Calculated properties

| formula | symmetry | method | result |
|---|---|---|---|
| tetragonal PdFe8 | I4/mmm | PET-OMat-S (machine-learned potential) | cell volume (Z = 2) 218.8 Å³; volume per atom 12.16 Å³ |
| monoclinic Cu2CdSnSe3Te | Cm | r²SCAN | cell volume (16 atoms) 415.1 Å³ |